| Crystal | Symmetry | Functional | Remark | Result |
|---|---|---|---|---|
| PdIr3GeSi3 | R3, rhombohedral | DFT (PBEsol) | - | volume of the unit cell (hexagonal axes) 327.6 Å³; number of formula units Z 3; volume per atom 13.65 Å³ |
| Cu2CrF6 | P42/mnm | PBE+U | - | volume of the unit cell 221.2 Å³; number of formula units Z 2 |
| TaCoP | Pnma, orthorhombic | SevenNet-l3i5 (machine-learned potential) | - | volume of the unit cell (12 atoms) 153.2 Å³ |
| CuBe3AlO5 | R3m, rhombohedral | r2SCAN meta-GGA | - | volume of the unit cell (hexagonal axes, Z = 3) 240.0 Å³ |
| Na15Ge4 | I-43d, cubic | r2SCAN meta-GGA | - | volume of the unit cell 1990 Å³; number of atoms in the cell 76 |
| Cs2ZnSiSe4 | Fddd, orthorhombic | r2SCAN+rVV10 | - | volume of the unit cell 2092 Å³; number of formula units Z 8 |
| BaGa2O4 | Cc, monoclinic | DFT (PBEsol) | - | volume of the unit cell (28 atoms) 439.8 Å³ |
| Ga3Al2P4Sb | R3m, rhombohedral | DFT (PBEsol) | - | volume of the unit cell (hexagonal axes, 30 atoms) 653.1 Å³; volume per atom 21.77 Å³ |
| cubic BaF2 | Fm-3m, cubic | WC | - | volume of the unit cell 235.1 Å³; number of atoms in the cell 12; volume per atom 19.59 Å³ |
| Cu2GaAlO4 | I-4 | PBEsol+U | - | volume of the unit cell (16 atoms) 179.2 Å³ |
| ScGaS3 | Pnma, orthorhombic | r2SCAN meta-GGA | - | volume of the unit cell 461.4 Å³; number of atoms in the cell 20 |
| Ba4Al | I4/m | PET-OMAD-S (machine-learned potential) | - | volume of the unit cell 478.3 Å³; number of formula units Z 2 |
| La2Rh3Ga | R-3m, rhombohedral | r2SCAN meta-GGA | - | volume of the unit cell (hexagonal axes) 343.1 Å³; number of atoms in the cell 18 |
| Ag2Ta4O11 | C2/c, monoclinic | r2SCAN meta-GGA | - | volume of the unit cell 861.6 Å³; number of atoms in the cell 68 |
| GeSc2Te4 | Cmme | RPBE | - | volume of the unit cell (28 atoms) 864.8 Å³; volume per atom 30.89 Å³ |
| ScAlO3 | R-3c, rhombohedral | r2SCAN+D3(BJ) | - | volume of the unit cell (hexagonal axes, 30 atoms) 279.6 Å³ |
| Ba2BiInS5 | Cmc2_1, orthorhombic | GAM | - | volume of the unit cell (36 atoms) 1052 Å³ |
| K3NaNb4O12 | Im-3m, cubic | r2SCAN meta-GGA | - | volume of the unit cell (40 atoms) 506.0 Å³; volume per atom 12.65 Å³ |
| Sr2Ag2PAs | P-6m2, hexagonal | HSE12+SOC | - | volume of the unit cell 145.1 Å³; number of formula units Z 1 |
| Cs4Mg3Hg3Te8 | C2, monoclinic | r2SCAN+rVV10 | - | volume of the unit cell 1356 Å³; number of formula units Z 2; volume per atom 37.66 Å³ |
| In3P2As | P3m1 | PET-OMAD-S (machine-learned potential) | - | volume of the unit cell 157.9 Å³; number of atoms in the cell 6 |
| HoAg2Al | Fm-3m, cubic | r2SCAN meta-GGA | - | volume of the unit cell 309.1 Å³; number of formula units Z 4 |
| Sc2PCl2Br | P2/m, monoclinic | PBE+D3(BJ) | - | volume of the unit cell (12 atoms) 327.5 Å³ |
| SnPbGeTe3 | Cc, monoclinic | DFT (PBEsol) | - | volume of the unit cell 729.8 Å³; number of formula units Z 4 |
| LaV2 | P6/mmm | HSE06 hybrid DFT | not the ground state; doubtful: it relaxed to a cell whose proportions differ from the given one's by over 8% | volume of the unit cell 64.20 Å³; number of atoms in the cell 3 |
| Li6O(AsO4)I | F-43m, cubic | r2SCAN meta-GGA | - | volume of the unit cell 625.6 Å³; number of atoms in the cell 52 |
| NaLuSe2 | R-3m, rhombohedral | PET-OMat-S (machine-learned potential) | - | volume of the unit cell (hexagonal axes, 12 atoms) 300.6 Å³ |
| La2ZnAg7 | Amm2, orthorhombic | PET-OMat-S (machine-learned potential) | - | volume of the unit cell (20 atoms) 457.7 Å³ |
| NbV5(PO4)6 | P1 | r2SCAN+U | - | volume of the unit cell 445.0 Å³; number of atoms in the cell 36; volume per atom 12.36 Å³ |
| Co3Ta2Te10 | C2/m, monoclinic | r2SCAN+rVV10 | - | volume of the unit cell 759.9 Å³; number of atoms in the cell 30 |
| GaB3N2P2 | P3m1, trigonal | DFT-LDA | - | volume of the unit cell 106.2 Å³; number of atoms in the cell 8 |
| Hf2SnPtS8 | C2/m, monoclinic | DFT (PBEsol) | - | volume of the unit cell (Z = 2) 520.9 Å³ |